{"compound": "Nb0.5Mo0.5Pt", "space_group": "Pmma", "system": "random substitutional alloy", "method": "r²SCAN", "formation enthalpy [eV atom⁻¹]": -0.54}
{"compound": "ZnNb3Ta6", "space_group": "P21/m", "method": "r²SCAN", "formation enthalpy [eV atom⁻¹]": 0.01}
{"compound": "Hf2ZrS3Se3", "space_group": "Cm", "method": "r²SCAN+D3(BJ)", "formation enthalpy [eV atom⁻¹]": -1.72}
{"compound": "Ta3Y2SmO12", "space_group": "P2/c", "method": "r²SCAN", "formation enthalpy [eV atom⁻¹]": -3.55}
{"compound": "LiH3S2", "space_group": "C2/m", "method": "SevenNet-0+D3(BJ) (machine-learned potential)", "formation enthalpy [eV atom⁻¹]": -0.53}
{"compound": "Au5Co", "space_group": "P4/mmm", "method": "LDA", "formation enthalpy [eV atom⁻¹]": 0.10}
{"compound": "LuRbAs2S7", "space_group": "C2", "method": "r²SCAN+rVV10", "formation enthalpy [eV atom⁻¹]": -0.81}
{"compound": "monoclinic GeAs", "space_group": "C2/m", "method": "optB88-vdW", "formation enthalpy [eV atom⁻¹]": -0.06}
{"compound": "PbSnGe2", "space_group": "P3m1", "method": "r²SCAN", "formation enthalpy [eV atom⁻¹]": 0.14}
{"compound": "cryolite-type sodium hexafluoronickelate(III)", "method": "r²SCAN+U", "formation enthalpy [eV atom⁻¹]": -2.59}
{"compound": "ZnMg2As2", "space_group": "P3m1", "method": "GGA-PBEsol", "formation enthalpy [eV atom⁻¹]": -0.46}
{"compound": "InNd4SbS9", "space_group": "P43212", "method": "rVV10", "formation enthalpy [eV atom⁻¹]": -1.61}
{"compound": "Cu3P2Se8", "space_group": "P-3m1", "method": "r²SCAN+rVV10", "formation enthalpy [eV atom⁻¹]": -0.07}
{"compound": "La3CSn", "space_group": "Pm-3m", "method": "LDA", "formation enthalpy [eV atom⁻¹]": -0.41}
{"compound": "InPdZr6", "space_group": "I4/mmm", "method": "r²SCAN", "formation enthalpy [eV atom⁻¹]": -0.25}
{"compound": "GaMg3O", "space_group": "Pm-3m", "method": "vdW-DF2", "formation enthalpy [eV atom⁻¹]": -1.11}
{"compound": "AgNi9Ta2", "space_group": "P4/mmm", "method": "r²SCAN", "formation enthalpy [eV atom⁻¹]": -0.16}
{"compound": "Al4Au3RuLa2", "space_group": "P-4m2", "method": "r²SCAN", "formation enthalpy [eV atom⁻¹]": -0.76}
{"compound": "AgBa2P", "space_group": "R-3m", "method": "LDA", "remark": "doubtful: it includes the strain energy of another functional's geometry", "formation enthalpy [eV atom⁻¹]": -0.56}
{"compound": "PrC12Br2", "space_group": "Immm", "method": "r²SCAN+rVV10", "formation enthalpy [eV atom⁻¹]": -0.34}
{"compound": "TaRhGe", "space_group": "F-43m", "method": "r²SCAN", "formation enthalpy [eV atom⁻¹]": -0.62}
{"compound": "Ga2Sn2S5", "space_group": "Pna21", "method": "BEEF-vdW", "formation enthalpy [eV atom⁻¹]": -0.63}
{"compound": "Ga2AuPt9", "space_group": "P4/mmm", "method": "r²SCAN", "formation enthalpy [eV atom⁻¹]": -0.27}
{"compound": "Zn2OTe", "space_group": "P41212", "method": "r²SCAN+rVV10", "formation enthalpy [eV atom⁻¹]": -0.90}
{"compound": "AgMg2Ca3", "space_group": "P4/mmm", "method": "r²SCAN", "formation enthalpy [eV atom⁻¹]": -0.14}
{"compound": "SnCd3P2S2", "space_group": "P4/mmm", "method": "r²SCAN+rVV10", "formation enthalpy [eV atom⁻¹]": -0.26}
{"compound": "Pd2AgSe3", "space_group": "P-3m1", "method": "r²SCAN+rVV10", "formation enthalpy [eV atom⁻¹]": -0.31}
{"compound": "SnTi2", "space_group": "I4/mmm", "method": "r²SCAN", "formation enthalpy [eV atom⁻¹]": -0.35}
{"compound": "PdScAs2", "space_group": "P4/nmm", "method": "PET-OMat-S (machine-learned potential)", "formation enthalpy [eV atom⁻¹]": -0.75}
{"compound": "Tl3Cs2I2Br3", "space_group": "C2/m", "method": "GGA-PBEsol", "formation enthalpy [eV atom⁻¹]": -1.20}
{"compound": "Ga3ZnMg3Ge2", "space_group": "P-62m", "method": "r²SCAN", "formation enthalpy [eV atom⁻¹]": -0.10}
{"compound": "Ca3Li2Al", "space_group": "P4/mmm", "method": "r²SCAN", "formation enthalpy [eV atom⁻¹]": -0.08}